{"compound": "HgNi4Ge", "space_group": "P-6m2, #187", "method": "WC", "cell volume (6 atoms) [Å³]": 75.70, "volume per atom [Å³]": 12.62}
{"compound": "ZnNbTiHf", "space_group": "P4mm, #99", "method": "SevenNet-l3i5 (machine-learned potential)", "cell volume [Å³]": 72.33, "number of atoms in the cell": 4}
{"compound": "LaGeSi", "space_group": "Imma, #74", "method": "r2SCAN", "unit-cell volume [Å³]": 274.9, "number of atoms in the cell": 12}
{"compound": "Zn2CdHgSe4", "space_group": "I-42m", "method": "MS-PBEl", "cell volume V [Å³]": 419.7, "number of formula units Z": 2}
{"compound": "FeTl2IF4", "space_group": "P2_1/c, #14", "method": "r2SCAN", "volume of the conventional unit cell (16 atoms) [Å³]": 327.2}
{"compound": "AlYCaO4", "space_group": "I4mm, #107", "method": "r2SCAN", "unit cell volume (14 atoms) [Å³]": 156.2}
{"compound": "SbInS3", "space_group": "R3c, #161", "method": "HSE06", "unit cell volume (hexagonal axes, Z = 6) [Å³]": 766.1, "volume per atom [Å³]": 25.54}
{"compound": "MoO2I2", "space_group": "C2/c, #15", "method": "r2SCAN+rVV10", "volume of the conventional unit cell [Å³]": 493.7, "number of formula units Z": 4}
{"compound": "pyrite-type MgF2", "method": "PBEsol", "unit cell volume [Å³]": 120.6, "number of formula units Z": 4}
{"compound": "Zn4SSeTe2", "space_group": "R3m, #160", "method": "r2SCAN", "cell volume (hexagonal axes) [Å³]": 594.6, "number of formula units Z": 3}
{"compound": "WMoNbTaSe8", "space_group": "Pmm2, #25", "method": "rev-vdW-DF2", "cell volume (12 atoms) [Å³]": 255.4}
{"compound": "Pb3SnSe4", "space_group": "Pm-3m, #221", "method": "PBEsol", "conventional cell volume (Z = 1) [Å³]": 222.5}